Computed values

Ti3TaN [Pm-3m] by SG4 → wavenumber of the lowest-lying optical phonon at the Brillouin zone centre (negative if imaginary) 187.2 cm⁻¹
SrIrSi [P4/nmm] by HSE06 → volume 24.4 A^3/atom